Calculated properties

## Hf2AlSi [P21/m]
DFT-r2SCAN results
absorption cross section per unit volume of a small sphere in water from 400 to 700 nm: 13 μm²/μm³
absorption cross section per unit volume of a small sphere in water from 700 to 1350 nm: 5.9 μm²/μm³

## SnRhRuMg [F-43m, no. 216]
DFT-r2SCAN results
absorption cross section per unit volume of a small sphere in water from 400 to 700 nm: 18 μm²/μm³
absorption cross section per unit volume of a small sphere in water from 700 to 1350 nm: 9.2 μm²/μm³

## Ni7Si8 [P2/m, no. 10]
DFT-r2SCAN results
absorption cross section per unit volume of a small sphere in water from 400 to 700 nm: 14 μm²/μm³
absorption cross section per unit volume of a small sphere in water from 700 to 1350 nm: 6.4 μm²/μm³

## La2PtAuAl6 [P4mm]
DFT-r2SCAN results
absorption cross section per unit volume of a small sphere in water from 400 to 700 nm: 15 μm²/μm³
absorption cross section per unit volume of a small sphere in water from 700 to 1350 nm: 4.8 μm²/μm³